Simulation summary

rev-vdW-DF2 run on Ti4O4TeS3 (No. 107) finished: cell volume V (Z = 2) = 354.9 Å³
SCAN run on NbGe3 (No. 223) finished: cell volume V (Z = 2) = 133.5 Å³, volume per atom = 16.68 Å³
SevenNet-l3i5 (machine-learned potential) run on AgPtCuAl5 (No. 99) finished: cell volume V (8 atoms) = 122.8 Å³
HSE06 hybrid DFT run on Pt5In (No. 189) finished: cell volume V = 95.26 Å³, number of formula units Z = 1, volume per atom = 15.88 Å³
r2SCAN meta-GGA run on Sr4Ga3Si (No. 25) finished: cell volume V (Z = 1) = 242.5 Å³
MACE-MPA-0 (machine-learned potential) run on AgCuO4 (No. 74) finished: cell volume V = 342.2 Å³, number of formula units Z = 4, volume per atom = 14.26 Å³
r²SCAN+rVV10 run on Ag5Te2Se (C2/c) finished: cell volume V (32 atoms) = 806.4 Å³
r²SCAN+rVV10 run on Sc2MgHf (No. 123) finished: cell volume V = 92.84 Å³, number of formula units Z = 1
rev-vdW-DF2 run on Al2SeS (No. 160) finished: cell volume V (hexagonal axes) = 281.0 Å³, number of formula units Z = 3
rev-vdW-DF2 run on MoTeSe (No. 62) finished: cell volume V (Z = 4) = 279.1 Å³
r2SCAN meta-GGA run on Hf2ZrInB (No. 123) finished: cell volume V = 97.90 Å³, number of atoms in the cell = 5
WC run on Hg (Im-3m) finished: cell volume V = 48.77 Å³, number of atoms in the cell = 2
HSE06 hybrid DFT run on fluorite-type CuAl2 finished: cell volume V (12 atoms) = 190.8 Å³
MACE-MPA-0+D3(BJ) (machine-learned potential) run on Mg2GeSiO6 (No. 9) finished: cell volume V = 426.3 Å³, number of atoms in the cell = 40
MS2 run on ScYAl2N4 (No. 99) finished: cell volume V = 88.06 Å³, number of atoms in the cell = 8
vdW-DF run on SnGeSi2O8 (No. 71) finished: cell volume V = 239.6 Å³, number of atoms in the cell = 24, volume per atom = 9.984 Å³
r2SCAN meta-GGA run on KLi2SeCl (No. 107) finished: cell volume V (Z = 2) = 230.8 Å³, volume per atom = 23.08 Å³
DFT-LDA run on GaSb finished: cell volume V (Z = 4) = 222.3 Å³, volume per atom = 27.79 Å³
optB88-vdW run on Mg5CdO6 (No. 10) finished: cell volume V = 124.8 Å³, number of formula units Z = 1
vdW-DF3-opt1 run on hexagonal diamond Si finished: cell volume V (4 atoms) = 80.94 Å³, volume per atom = 20.23 Å³
r²SCAN+rVV10 run on CsHg3Cd3GeAs3Se12 (No. 146) finished: cell volume V (hexagonal axes) = 1980 Å³, number of atoms in the cell = 69
HSE06 hybrid DFT run on ordered BeBr0.5Cl1.5 (No. 4) finished: cell volume V (12 atoms) = 323.5 Å³
DFT (PBEsol) run on monazite-type SrCrO4 finished: cell volume V = 338.2 Å³, number of atoms in the cell = 24
rev-vdW-DF2 run on InBr3 (No. 12) finished: cell volume V = 501.6 Å³, number of atoms in the cell = 16